Simulation summary

Crystal, Symmetry, System, Theory, Remark, Result, observed
Al2Li8S7, P-1, -, r2SCAN, -, atomic volume 18.7 Å³/atom, -
SrBa3S2H4, Cm, -, PBEsol, -, bulk modulus 39 GPa, -
PdTiMg, P4/nmm, -, r2SCAN, -, density of states at the Fermi level 0.55 per eV per atom, -
TaLaBa2O6, R-3, "ε_[1-100] = +0.8%, uniaxial", ωB97X, "doubtful: the cells may differ in a second way, such as a distortion that only some of them made, so their differences needn't come from the stated change", calculated bandgap energy 10.21 eV, -
Sr2Ga2F10·H2O, Cmce, -, r2SCAN, -, mass density 4.26 g/cc; decomposition energy ΔE_d (compound minus competing phases) -13 meV/atom; E_coh 4.59 eV atom⁻¹, -
InTe, P-6m2, -, r2SCAN+rVV10, -, mass density 5.63 g/cc; decomposition energy ΔE_d (compound minus competing phases) -41 meV/atom; E_coh 3.01 eV atom⁻¹, InTe (I4/mcm): density 6.29 g/cm³ (298 K)
Bi2Pt2Y7, Imm2, -, r2SCAN, -, Fermi-level density of states g(E_F) in the presence of SOC 0.70 per eV per atom, -
VHfGe, P4/nmm, -, WC, doubtful: it includes the strain energy of another functional's geometry, formation energy from the elements -0.67 eV atom⁻¹, -
ZrP2S8, P-4n2, -, r2SCAN+rVV10, -, energy above the convex hull 3 meV/atom; E_coh 4.10 eV atom⁻¹; mass density 2.45 g/cc, -
FrClF4, C2/c, -, r2SCAN, -, atomic volume 21.5 Å³/atom, -
Tl2USnSe4, P2/m, -, HSE06, -, calculated bandgap energy 1.07 eV, -
Na3ScB2O6, P2_1/c, -, r2SCAN, -, wavenumber of the most intense infrared band 1228 cm^-1; intensity of the strongest IR band 3040 km/mol; summed IR intensity ΣI_IR 10351 km/mol; highest polar LO phonon frequency 1405 cm^-1, -
MoZn3N4, Pmn2_1, hole transport, r2SCAN with spin–orbit coupling, -, peak τ-scaled power factor σS²/τ at 300 K under the constraint abs(S) ≥ 100 μV K⁻¹ 5.9 ×10¹⁰ W/(m K² s), -
Hf3Nb2Ga3, P63/mcm, -, r2SCAN, -, shear modulus of elasticity 91.4 GPa; E 227 GPa; Poisson ratio 0.24; mass density 10.5 g/cc; bulk modulus 146 GPa; universal anisotropy index A^U 0.07, -
Li3Pt(OH)S2, Immm, -, r2SCAN, -, formation energy from the elements -1.22 eV atom⁻¹, -
VTi2Te4, Cm, -, r2SCAN, -, shortest Ti–Te distance 2.69 Å; shortest V–Te distance 2.75 Å, -
ThCr2Si2-type Ni2LaAs2, -, -, r2SCAN, -, mass density 7.78 g/cc; E_coh 4.69 eV atom⁻¹; density of states at the Fermi energy 0.50 per eV per atom, -
Ni4Sb3Te5, R3, -, r2SCAN+rVV10, -, shear modulus of elasticity 50 GPa; E 127 GPa, -
Cu5Pd6Hf, Cmmm, -, r2SCAN, -, "resistivity × MFP, worst axis 17.9 ×10⁻¹⁶ Ω m²", -
MoBiO4, Cmcm, -, r2SCAN+U, -, bismuth 6s density of states at the Fermi energy per eV per bismuth atom 0.001; bismuth 6p density of states at the Fermi energy per eV per bismuth atom 0.023; molybdenum 4d density of states at the Fermi energy per eV per molybdenum atom 0.29; oxygen 2p density of states at the Fermi energy per eV per oxygen atom 0.049, -
PtBaSb2, P2/m, -, HSE06, without LO-TO splitting, highest-frequency Γ mode without LO–TO splitting 184 cm^-1, -
InRu6La12, Im-3, -, r2SCAN, -, absolute value of eQV_zz/h at the ruthenium nucleus 78.7 MHz; highest-frequency Ru NQR line 21.7 MHz; principal EFG component V_zz at the In site 0.00 ×10²¹ V/m², -
Al4GeS7, Pmn21, electrons, r2SCAN with spin–orbit coupling, -, maximum S²σ/τ at 300 K 9.8 ×10¹⁰ W/(m K² s); maximum S²σ/τ at 600 K 17 ×10¹⁰ W/(m K² s); maximum S²σ/τ at 900 K 19 ×10¹⁰ W/(m K² s), -
Hf4GeC3, P63/mmc, -, r2SCAN, -, optical reflectivity R at 450 nm 46 %; optical reflectivity R at 550 nm 48 %; optical reflectivity R at 633 nm 51 %; optical reflectivity R at 650 nm 53 %, -